We ran r²SCAN on intermetallic KOs2In9 [P6/mmm] and found that its unit cell volume (Z = 1) is 296.3 Å³.
We ran OFR2 on L21 Cu2ZnAl [Fm-3m] and found that its cell volume V (16 atoms) is 200.4 Å³.
When LaAuAgGe2 [I-4m2] is calculated with r²SCAN, the cell volume V (10 atoms) is 208.6 Å³.
We ran r²SCAN on Ag3P16I3 [Pmn21] and found that its unit cell volume is 1126 Å³ and its number of formula units Z is 2.
We ran DFT-LDA on In5P2As3 [R3m] and found that its unit cell volume (hexagonal axes) is 788.3 Å³ and its number of formula units Z is 3.
We ran r2SCAN+U on SrFeO4 [I41/amd] and found that its volume of the conventional unit cell (Z = 4) is 367.4 Å³.
We ran HSE on Al3GaPAsSb2 [Amm2] and found that its unit cell volume (16 atoms) is 403.8 Å³.
When CdZn3S4 [P-4m2] is calculated with GGA-PBEsol, the unit cell volume is 163.8 Å³ and the number of formula units Z is 1.
When InSbO4 [Cmmm] is calculated with r²SCAN, the conventional cell volume (12 atoms) is 147.7 Å³.
We ran GGA-PBE on intermetallic ScNi [Pm-3m] and found that its unit cell volume is 31.82 Å³ and its number of atoms in the cell is 2.
We ran r²SCAN on LiBSe2 [I-42d] and found that its unit cell volume is 284.4 Å³ and its number of formula units Z is 4.
We ran MACE-MPA-0 (machine-learned potential) on LaScOSe2 [P4/nmm] and found that its volume of the conventional unit cell is 222.7 Å³, its number of atoms in the cell is 10 and its volume per atom is 22.27 Å³.